DFT results

At the r²SCAN level, Ba₂InAl₇ (P-4m2, No. 115) shows a volume of the conventional unit cell (10 atoms) of 244.1 Å³ and a volume per atom of 24.41 Å³.
At the r2SCAN+D3(BJ)-ATM level, KCaCO3F (P-6m2) shows a volume of the conventional unit cell of 98.57 Å³, a number of atoms in the cell of 7 and a volume per atom of 14.08 Å³.